DFT results

Task: estimate the r²SCAN result for wurtzite MgO (P63mc).
Answer: rms displacement along one axis at 298 K (Mg) 0.075 Å and rms displacement along one axis at 298 K (O) 0.077 Å

Task: estimate the r²SCAN result for HfCuSn (P63mc).
Answer: rms displacement along one axis at 298 K (Hf) 0.072 Å, rms displacement along one axis at 298 K (Cu) 0.098 Å and rms displacement along one axis at 298 K (Sn) 0.073 Å

Task: estimate the r2SCAN+rVV10 result for orthorhombic ordered FeTe0.25Se0.75 (Amm2, no. 38).
Answer: rms displacement along one axis at 298 K (Fe) 0.113 Å, rms displacement along one axis at 298 K (Te) 0.111 Å and rms displacement along one axis at 298 K (Se) 0.114 Å

Q: What does r2SCAN+rVV10 give for rhombohedral ordered Mg0.5Cd0.5Se (R3m, no. 160)?
A: The rms displacement along one axis at 298 K (Mg) is 0.132 Å, the rms displacement along one axis at 298 K (Cd) is 0.145 Å and the rms displacement along one axis at 298 K (Se) is 0.126 Å.

Task: estimate the r2SCAN+U result for ErCoO3 (Pnma).
Answer: rms displacement along one axis at 298 K (Er) 0.059 Å, rms displacement along one axis at 298 K (Co) 0.049 Å and rms displacement along one axis at 298 K (O) 0.066 Å

Q: What does r²SCAN give for tetragonal copper tantalum vanadium sulfide (Cu6TaVS8) (P-4m2, no. 115)?
A: The rms displacement along one axis at 298 K (Cu) is 0.117 Å, the rms displacement along one axis at 298 K (Ta) is 0.076 Å, the rms displacement along one axis at 298 K (V) is 0.077 Å and the rms displacement along one axis at 298 K (S) is 0.097 Å.

Q: What does r2SCAN+U give for cubic quadruple perovskite SrMn7O12?
A: The rms displacement along one axis at 298 K (Sr) is 0.069 Å, the rms displacement along one axis at 298 K (Mn) is 0.071 Å and the rms displacement along one axis at 298 K (O) is 0.080 Å.

Task: estimate the r²SCAN result for cubic barium lutetium oxide (BaLu2O4) (Fd-3m, no. 227).
Answer: rms displacement along one axis at 298 K (Ba) 0.084 Å, rms displacement along one axis at 298 K (Lu) 0.073 Å and rms displacement along one axis at 298 K (O) 0.087 Å

Task: estimate the r²SCAN result for triclinic Sm2Zn(SO4)2(TeO3)2 (P-1, no. 2).
Answer: rms displacement along one axis at 298 K (Sm) 0.084 Å, rms displacement along one axis at 298 K (Zn) 0.094 Å, rms displacement along one axis at 298 K (Te) 0.088 Å, rms displacement along one axis at 298 K (S) 0.089 Å and rms displacement along one axis at 298 K (O) 0.114 Å

Task: estimate the r2SCAN+rVV10 result for orthorhombic barium indium phosphide (BaInP) (Pnma, no. 62).
Answer: rms displacement along one axis at 298 K (Ba) 0.103 Å, rms displacement along one axis at 298 K (In) 0.100 Å and rms displacement along one axis at 298 K (P) 0.104 Å

Task: estimate the r²SCAN result for D88 Zr5Si3.
Answer: rms displacement along one axis at 298 K (Zr) 0.064 Å and rms displacement along one axis at 298 K (Si) 0.072 Å

Task: estimate the r²SCAN result for rhombohedral magnesium titanium fluoride (MgTiF6) (R-3, no. 148).
Answer: rms displacement along one axis at 298 K (Mg) 0.085 Å, rms displacement along one axis at 298 K (Ti) 0.077 Å and rms displacement along one axis at 298 K (F) 0.119 Å

Q: What does r²SCAN give for Zr3In (Pm-3m)?
A: The rms displacement along one axis at 298 K (Zr) is 0.078 Å and the rms displacement along one axis at 298 K (In) is 0.075 Å.

Task: estimate the r²SCAN result for Ga2SeS2 (Imm2).
Answer: rms displacement along one axis at 298 K (Ga) 0.102 Å, rms displacement along one axis at 298 K (Se) 0.114 Å and rms displacement along one axis at 298 K (S) 0.100 Å

Q: What does r²SCAN give for BaCaGe (Pnma)?
A: The rms displacement along one axis at 298 K (Ba) is 0.128 Å, the rms displacement along one axis at 298 K (Ca) is 0.115 Å and the rms displacement along one axis at 298 K (Ge) is 0.111 Å.

Q: What does r²SCAN give for monoclinic Na4ScSbO6 (C2, no. 5)?
A: The rms displacement along one axis at 298 K (Na) is 0.102 Å, the rms displacement along one axis at 298 K (Sc) is 0.067 Å, the rms displacement along one axis at 298 K (Sb) is 0.058 Å and the rms displacement along one axis at 298 K (O) is 0.075 Å.

Task: estimate the r²SCAN result for Y2Cu2O5 (Pnma).
Answer: rms displacement along one axis at 298 K (Y) 0.069 Å, rms displacement along one axis at 298 K (Cu) 0.085 Å and rms displacement along one axis at 298 K (O) 0.080 Å

Task: estimate the r2SCAN+rVV10 result for monoclinic gallium iridium sulfide (GaIrS3) (P2_1/m, no. 11).
Answer: rms displacement along one axis at 298 K (Ga) 0.100 Å, rms displacement along one axis at 298 K (Ir) 0.068 Å and rms displacement along one axis at 298 K (S) 0.084 Å

Q: What does r²SCAN give for rhombohedral CaSc(BO3)2 (R-3, no. 148)?
A: The rms displacement along one axis at 298 K (Ca) is 0.100 Å, the rms displacement along one axis at 298 K (Sc) is 0.096 Å, the rms displacement along one axis at 298 K (B) is 0.091 Å and the rms displacement along one axis at 298 K (O) is 0.104 Å.

Q: What does r2SCAN+rVV10 give for SrSn2Cl6·5H2O (C2/c)?
A: The rms displacement along one axis at 298 K (Sr) is 0.124 Å, the rms displacement along one axis at 298 K (Sn) is 0.151 Å, the rms displacement along one axis at 298 K (O) is 0.154 Å, the rms displacement along one axis at 298 K (H) is 0.223 Å and the rms displacement along one axis at 298 K (Cl) is 0.160 Å.

Q: What does r2SCAN+U give for monoclinic CuNi2(PO4)2 (P2_1/c, no. 14)?
A: The rms displacement along one axis at 298 K (Cu) is 0.082 Å, the rms displacement along one axis at 298 K (Ni) is 0.075 Å, the rms displacement along one axis at 298 K (P) is 0.063 Å and the rms displacement along one axis at 298 K (O) is 0.082 Å.

Q: What does r2SCAN+U give for triclinic FeTi4(PO4)6 (P-1, no. 2)?
A: The rms displacement along one axis at 298 K (Fe) is 0.088 Å, the rms displacement along one axis at 298 K (Ti) is 0.067 Å, the rms displacement along one axis at 298 K (P) is 0.068 Å and the rms displacement along one axis at 298 K (O) is 0.100 Å.

Task: estimate the r²SCAN result for tetragonal RhSnSbO6 (P4_2nm, no. 102).
Answer: rms displacement along one axis at 298 K (Rh) 0.047 Å, rms displacement along one axis at 298 K (Sn) 0.053 Å, rms displacement along one axis at 298 K (Sb) 0.050 Å and rms displacement along one axis at 298 K (O) 0.074 Å

Task: estimate the r²SCAN result for rhombohedral potassium yttrium oxide (KYO2) (R-3m, no. 166).
Answer: rms displacement along one axis at 298 K (K) 0.107 Å, rms displacement along one axis at 298 K (Y) 0.067 Å and rms displacement along one axis at 298 K (O) 0.080 Å

Q: What does r²SCAN give for rhombohedral calcium bismuth indium oxide (Ca2BiInO6) (R-3, no. 148)?
A: The rms displacement along one axis at 298 K (Ca) is 0.102 Å, the rms displacement along one axis at 298 K (Bi) is 0.062 Å, the rms displacement along one axis at 298 K (In) is 0.066 Å and the rms displacement along one axis at 298 K (O) is 0.102 Å.

Q: What does r²SCAN give for cubic nickel telluride (NiTe2) (Pa-3, no. 205)?
A: The rms displacement along one axis at 298 K (Ni) is 0.091 Å and the rms displacement along one axis at 298 K (Te) is 0.083 Å.

Q: What does r2SCAN+U give for monoclinic calcium manganese rhodium oxide (Ca2MnRhO6) (P2_1/m, no. 11)?
A: The rms displacement along one axis at 298 K (Ca) is 0.078 Å, the rms displacement along one axis at 298 K (Mn) is 0.056 Å, the rms displacement along one axis at 298 K (Rh) is 0.052 Å and the rms displacement along one axis at 298 K (O) is 0.079 Å.

Task: estimate the r²SCAN result for monoclinic LiBa2B5O10 (P2_1/m, no. 11).
Answer: rms displacement along one axis at 298 K (Li) 0.101 Å, rms displacement along one axis at 298 K (Ba) 0.093 Å, rms displacement along one axis at 298 K (B) 0.082 Å and rms displacement along one axis at 298 K (O) 0.099 Å

Q: What does r2SCAN+rVV10 give for fluorite-type SrCl2 (Fm-3m)?
A: The rms displacement along one axis at 298 K (Sr) is 0.115 Å and the rms displacement along one axis at 298 K (Cl) is 0.124 Å.

Q: What does r2SCAN+rVV10 give for K2PtCl6-type Rb2ZrCl6?
A: The rms displacement along one axis at 298 K (Rb) is 0.181 Å, the rms displacement along one axis at 298 K (Zr) is 0.132 Å and the rms displacement along one axis at 298 K (Cl) is 0.179 Å.

Task: estimate the r2SCAN+U result for monoclinic lanthanum manganese oxide (LaMnO4) (P2_1/c, no. 14).
Answer: rms displacement along one axis at 298 K (La) 0.080 Å, rms displacement along one axis at 298 K (Mn) 0.075 Å and rms displacement along one axis at 298 K (O) 0.106 Å

Task: estimate the r²SCAN result for cubic strontium aluminum ruthenium oxide (Sr2AlRuO6) (Fm-3m, no. 225).
Answer: rms displacement along one axis at 298 K (Sr) 0.073 Å, rms displacement along one axis at 298 K (Al) 0.058 Å, rms displacement along one axis at 298 K (Ru) 0.047 Å and rms displacement along one axis at 298 K (O) 0.083 Å